Computed values

amorphous Zr73Ta20Fe7 was studied in r²SCAN (remark: a learned potential made the glass; some cells are partly ordered; this method failed its lab check), where its phonon thermal conductivity at room temperature equals 0.53 W/m-K.
amorphous Co37Fe30B28C5 was studied in r²SCAN (remark: a learned potential made the glass; this method failed its lab check), where its phonon thermal conductivity at room temperature equals 0.80 W/m-K.
Within r²SCAN, amorphous Ni60Fe34Cu6 (remark: a learned potential made the glass; some cells are partly ordered; this method failed its lab check) is found to have a phonon thermal conductivity at room temperature of 1 W/m-K.
amorphous Co69Fe17Ta14 was studied in r²SCAN (remark: a learned potential made the glass; some cells are partly ordered; this method failed its lab check), where its phonon thermal conductivity at room temperature equals 0.70 W/m-K.
Within r²SCAN, amorphous Co57B34P9 (remark: a learned potential made the glass; this method failed its lab check) is found to have a phonon thermal conductivity at room temperature of 0.82 W/m-K.
amorphous Co66W12B22 was studied in r²SCAN (remark: a learned potential made the glass; this method failed its lab check), where its phonon thermal conductivity at room temperature equals 0.74 W/m-K.
amorphous Fe62W5B33 was studied in r²SCAN (remark: a learned potential made the glass; this method failed its lab check), where its phonon thermal conductivity at room temperature equals 0.75 W/m-K.
amorphous Fe66Zr16B18 was studied in r²SCAN (remark: a learned potential made the glass; this method failed its lab check), where its phonon thermal conductivity at room temperature equals 0.72 W/m-K.
amorphous Co60Al11B29 was studied in r²SCAN (remark: a learned potential made the glass; this method failed its lab check), where its phonon thermal conductivity at room temperature equals 0.86 W/m-K.